Computed values

Formula  Space group  System  Theory  Average surface stress (f$_{xx}$ + f$_{yy}$)/2 (positive in tension) [N/m]
YCu4In  F-43m  (100) surface, ending in half a plane of Y over 2 Cu  r²SCAN  1.4
KCuAlF$_6$(010) surface  Pnma, No. 62  terminated by a half layer of F, with a half layer of AlF$_2$, a half layer of F and KCuF$_2$ beneath  r²SCAN  -0.3
Sc$_4$Bi$_2$O(001) surface  I4/mmm, No. 139  Sc-terminated, with Bi beneath  r²SCAN  0.5
NpRu2  Fd-3m  (100) surface, ending in half a plane of Np over 2 Ru  r²SCAN  2.0
ScSn$_2$(103) surface  I4$_1$/amd, No. 141  Sn-terminated, with Sn, Sn and Sc beneath  r²SCAN  1.5
La$_6$SnO$_{12}$(111) surface  P$\bar{1}$, No. 2  terminated by 3 O, with O beneath  r²SCAN  0.8
scandium digermanide(010) surface  Cmcm, No. 63  terminated by a half layer of Ge, with Sc beneath  r²SCAN  -0.3
CaCu5-type YNi$_5$(10$\bar{1}$1) surface  -  terminated by a half layer of Ni, with Ni and YNi$_2$ beneath  r²SCAN  1.1
cubic Laves phase PuNi2  Fd-3m  (100) surface, ending in half a plane of Ni over Pu  r²SCAN  1.9
α-FeSO4  Cmcm  (110) surface, ending in half a plane of Fe over O  r2SCAN+U  -1.4
GdNiP  P63/mmc  (10-10) surface, ending in half a plane of Gd over NiP  r²SCAN  -0.1
Ag3F4  P63/m  (10-10) surface, ending in Ag over F  r²SCAN  0.9
Ni$_2$SnP(201) surface  Pnma, No. 62  Sn-terminated, with Ni beneath  r²SCAN  2.7
AlGd₃S₇Zn(10-10) surface  P6₃  terminated by half a layer of Zn, with S beneath  r²SCAN  0.1
ScCo6Al5  Cmmm  (021) surface, ending in half a plane of Sc over Co  r²SCAN  1.8
CaAg(110) surface  Cmcm, No. 63  Ag-terminated, with Ca beneath  r²SCAN  0.4
SrZn$_{11}$(101) surface  I4$_1$/amd, No. 141  terminated by a half layer of Zn, with 2 Zn beneath  r²SCAN  1.2
PtIn(31$\bar{3}$) surface  C2/m, No. 12  In-terminated, with In and Pt$_5$In beneath  r²SCAN  1.7
Ba3CaNb2O9  P-3m1  (01-12) surface, ending in half a plane of O over BaNb  r²SCAN  0.1
rock-salt ScP  Fm-3m  (100) surface, ending in ScP over ScP  r²SCAN  1.8
SrSn(010) surface  Cmcm, No. 63  Sr-terminated, with Sn beneath  r²SCAN  0.4
HoNi2B2C  I4/mmm  (101) surface, ending in half a plane of Ho over Ni  r²SCAN  1.0
LaPd(110) surface  Cmcm, No. 63  Pd-terminated, with La beneath  r²SCAN  0.5
Cu$_2$CdGeSe$_2$S$_2$(010) surface  Fmm2, No. 42  terminated by a half layer of Cu, with Se beneath  r²SCAN  0.1
LaAl$_4$(112) surface  I4/mmm, No. 139  Al-terminated, with LaAl$_2$ beneath  r²SCAN  2.3
Sr$_3$Te$_2$S(10$\bar{1}$2) surface  P$\bar{3}$m1, No. 164  Sr$_3$Te$_2$S-terminated, with Sr$_3$Te$_2$S beneath  r2SCAN+rVV10  0.7
LaGaOS$_2$(011) surface  Pbcm, No. 57  GaS-terminated, with La beneath  r²SCAN  0.0
Sc$_3$RuSi$_3$(101) surface  Pnma, No. 62  Ru-terminated, with ScSi beneath  r²SCAN  0.9